With r2SCAN, we obtain for triclinic BaPd(IO3)4 (P1, #1) a ΔE_f of -0.7 eV/atom.

With r2SCAN, we obtain for rhombohedral MgGeP (R-3m, #166) a ΔE_f of -0.4 eV/atom.

Calculations on hexagonal CaCuAs (P63/mmc, #194) with r2SCAN yield a ΔE_f of -1.0 eV/atom.

With BEEF-vdW, we obtain for CaAuAs (P63mc) a ΔE_f of -0.8 eV/atom.

With r2SCAN, we obtain for hexagonal Ti4NiGaN2 (P-6m2, #187) a ΔE_f of -1.2 eV/atom.

With LAK, we obtain for hexagonal ordered LuTe0.5S0.5 (P63/mmc, #194) (remark: doubtful: it includes the strain energy of another functional's geometry) a ΔE_f of -1.5 eV/atom.

With AM05, we obtain for rhombohedral CdAl4P4Te (R3m, #160) (remark: doubtful: it includes the strain energy of another functional's geometry) a ΔE_f of -0.4 eV/atom.

Calculations on hexagonal Na6FeS4 (P63mc, #186) with r2SCAN yield a ΔE_f of -1.1 eV/atom.